Simulation summary

| Compound | Space group | Functional | Result |
|---|---|---|---|
| Ag$_2$Mg$_3$Ba$_2$ | C2/m, No. 12 | DFT (r2SCAN) | distance to the convex hull 18 meV per atom; crystal binding energy relative to isolated atoms 2.32 eV atom⁻¹; density of states at the Fermi energy 0.64 per eV per atom; bare Sommerfeld coefficient 10.50 mJ/(mol K²); volumetric mass density 4.45 g/cm^3 |
| ZnPt$_5$Sc$_4$ | P4/mmm, No. 123 | DFT (r2SCAN) | distance to the convex hull 25 meV per atom; crystal binding energy relative to isolated atoms 5.79 eV atom⁻¹; density of states at the Fermi energy 0.47 per eV per atom; bare Sommerfeld coefficient 11.1 mJ/(mol K²); volumetric mass density 11.92 g/cm^3; ΔE$_f$ with SOC -1.158 eV atom⁻¹ |
| Sc2GeTe | R-3m | DFT (r2SCAN) | distance to the convex hull 20 meV per atom; crystal binding energy relative to isolated atoms 4.73 eV atom⁻¹; density of states at the Fermi energy 0.13 per eV per atom; bare Sommerfeld coefficient 1.24 mJ/(mol K²); volumetric mass density 5.15 g/cm^3; ΔE$_f$ with SOC -1.180 eV atom⁻¹ |
| CuPd$_6$Co | C2/m, No. 12 | DFT (r2SCAN) | distance to the convex hull 23 meV per atom; crystal binding energy relative to isolated atoms 4.18 eV atom⁻¹; density of states at the Fermi energy 0.88 per eV per atom; bare Sommerfeld coefficient 16.56 mJ/(mol K²); volumetric mass density 11.11 g/cm^3 |